PET-OMAD-S (machine-learned potential) gives Ti4Rh5Al (space group No. 123) a conventional cell volume of 141.5 Å³ and a number of formula units Z of 1.

r2SCAN+rVV10 gives Ca2NiCuSn4 (space group No. 38) a volume of the conventional unit cell (Z = 2) of 369.0 Å³ and a volume per atom of 23.06 Å³.

PBE+U predicts that SrV3Mn4O12 (space group R-3) has a unit cell volume (hexagonal axes) of 651.6 Å³ and a number of formula units Z of 3.

OFR2 gives Mg6Hf2ZrIn3 (space group No. 12) a unit cell volume of 495.1 Å³ and a number of atoms in the cell of 24.

HSE06 predicts that Mg6Ga2N (space group No. 225) has a conventional cell volume (36 atoms) of 639.6 Å³.

r2SCAN predicts that KTl(CN)4 (space group I41/a) has a unit cell volume of 827.2 Å³ and a number of atoms in the cell of 40.

r2SCAN+SOC gives Zr3Pt2LiZn3 (space group No. 189) a cell volume V of 154.8 Å³ and a number of formula units Z of 1.

r2SCAN gives BaThN2 (space group No. 194) a unit cell volume of 157.1 Å³ and a number of atoms in the cell of 8.

HSE06 gives ordered AgTe0.5S1.5 (space group No. 9) a cell volume (24 atoms) of 583.1 Å³.

SevenNet-0 (machine-learned potential) gives Hf2Ti4SiGeO16 (space group Immm) a conventional cell volume of 517.0 Å³ and a number of atoms in the cell of 48.

PBEsol gives LuLiO2 (space group No. 194) a volume of the unit cell of 112.9 Å³ and a number of atoms in the cell of 8.

PBE predicts that cubic perovskite CsCdF3 (space group Pm-3m) has a unit-cell volume of 94.73 Å³ and a number of formula units Z of 1.

r2SCAN predicts that K2PdCl2F4 (space group I4/mmm) has a volume of the conventional unit cell (Z = 2) of 338.9 Å³.

optB88-vdW gives GaAlC (space group No. 216) a unit cell volume (12 atoms) of 169.9 Å³.

r2SCAN+SOC gives BaZnTiSe4 (space group No. 125) a cell volume V of 417.7 Å³ and a number of atoms in the cell of 14.

r2SCAN predicts that Cu8In (space group No. 139) has a cell volume V (Z = 2) of 225.2 Å³.

rMS-RPBEl predicts that NiCu6 (space group R-3) has a unit cell volume (hexagonal axes, Z = 3) of 237.6 Å³.

PBEsol gives CoCd2 (space group No. 70) a cell volume (48 atoms) of 814.9 Å³ and a volume per atom of 16.98 Å³.

SevenNet-l3i5 (machine-learned potential) predicts that fcc Mo has a conventional cell volume (4 atoms) of 64.58 Å³.

r2SCAN predicts that HfPd6Au5 (space group Cmmm) has a cell volume V of 390.7 Å³ and a number of formula units Z of 2.

r2SCAN gives Cd2MgZn3Te6 (space group No. 1) a cell volume V (Z = 1) of 378.3 Å³ and a volume per atom of 31.53 Å³.

PET-OMat-S (machine-learned potential) predicts that MnFe (space group No. 221) has a unit cell volume (2 atoms) of 22.17 Å³.

PBEsol predicts that AmBi (space group No. 166) has a volume of the unit cell (hexagonal axes, Z = 3) of 194.1 Å³.

PBEsol gives Ba2Ir4CuSb3 (space group No. 115) a unit cell volume of 214.2 Å³, a number of atoms in the cell of 10 and a volume per atom of 21.42 Å³.